When Sn-119 Moessbauer spectrometry of Sn<sub>4</sub>Bi (#166) is calculated with r2SCAN+rVV10, the mean isomer shift δ with respect to CaSnO<sub>3</sub> or SnO<sub>2</sub> is 2.97 mm/s.

We ran r2SCAN+rVV10 on the 119Sn Mössbauer spectrum of Sn7F16 (C2/c) and found that its mean isomer shift δ with respect to CaSnO<sub>3</sub> or SnO<sub>2</sub> is 3.13 mm/s.